Calculated properties

Crystal & Space group & Functional & Result \\
\hline
Co2Pd4Pt4Si & P4/mmm & r²SCAN & unit cell volume (Z = 1) 161.5 Å³ \\
TaMo2Si6 & I4/mmm & r²SCAN & unit cell volume (18 atoms) 247.1 Å³ \\
Pt5Cu & P-62m & HSE06 & unit cell volume (6 atoms) 88.65 Å³ \\
AgCuAl2 & P6_3mc & LAK & conventional cell volume 128.7 Å³; number of formula units Z 2 \\
Ba8Mn13Pd3O40 & P-1 & r2SCAN+U & unit-cell volume 837.1 Å³; number of formula units Z 1 \\
La3Pb & Pm-3m & MACE-MPA-0 (machine-learned potential) & cell volume (Z = 1) 130.7 Å³; volume per atom 32.69 Å³ \\
Co2InBi2 & P2_1/m & PET-OMat-S (machine-learned potential) & conventional cell volume (Z = 2) 207.3 Å³ \\
tetragonal germanium disulfide & I-42d & PET-OMat-S (machine-learned potential) & unit-cell volume (12 atoms) 306.8 Å³ \\
CsCl-type ZrRu & - & r²SCAN & cell volume (Z = 1) 34.64 Å³ \\
magnesium tin nitride & Pna2_1 & r²SCAN & cell volume V 222.7 Å³; number of atoms in the cell 16 \\
PbLa2S4 & I-42d & r²SCAN & unit-cell volume 685.2 Å³; number of atoms in the cell 28; volume per atom 24.47 Å³ \\
Zr3Pt4As4 & I-42m & PET-OMAD-S (machine-learned potential) & unit cell volume (22 atoms) 449.9 Å³; volume per atom 20.45 Å³ \\
praseodymium oxytelluride & I4/mmm & r²SCAN & volume of the conventional unit cell 211.0 Å³; number of formula units Z 2 \\
CrRhAs & P-62m & r²SCAN & unit-cell volume 134.5 Å³; number of atoms in the cell 9; volume per atom 14.94 Å³ \\
PdAu5In2 & Pbam & r²SCAN & volume of the unit cell (16 atoms) 287.0 Å³; volume per atom 17.94 Å³ \\
Ca3GeI2 & C2/m & r2SCAN+rVV10 & cell volume V 785.5 Å³; number of formula units Z 4 \\